DFT results

According to DFT-r2SCAN, monoclinic Li6V2O7 (010) (C2/c) (remark: on (010), nearest to Li and O) has a dissociative adsorption barrier of gas-phase H2 (r2SCAN) of 0.11 eV, a dissociation barrier of adsorbed H2 (r2SCAN) of 0.23 eV and a r2SCAN transition-state energy for H2 dissociation of 0.11 eV.